DFT results

1. CaOsBH (P4/nmm): r2SCAN unit cell volume 119.8 Å³, number of formula units Z 2, volume per atom 14.97 Å³
2. FeCoNi intermetallic (Pnma, No. 62): PBEsol volume of the conventional unit cell (12 atoms) 127.5 Å³
3. HfGeO4 (P-421m): SevenNet-l3i5 (machine-learned potential) volume of the unit cell 134.6 Å³, number of formula units Z 2
4. LaTlSe₂ (lanthanum thallium selenide) (R3̄m, No. 166): SevenNet-l3i5 (machine-learned potential) cell volume V (hexagonal axes, Z = 3) 393.1 Å³